Q: What does DFT (r2SCAN) give for TiV₂Al in F4̄3m?
A: The E_above_hull is 35 meV atom⁻¹, the energy of cohesion is 4.65 eV/atom, the density of states at the Fermi energy is 0.83 per eV per atom, the γ_bare is 7.80 mJ/(mol K²) and the volumetric mass density is 4.83 g/cm³.

Q: What does DFT (r2SCAN) give for Ho₃Ru₄Si₁₂ in Cmce?
A: The E_above_hull is 4 meV atom⁻¹, the density of states at the Fermi energy is 0.20 per eV per atom, the γ_bare is 8.9 mJ/(mol K²) and the volumetric mass density is 6.82 g/cm³.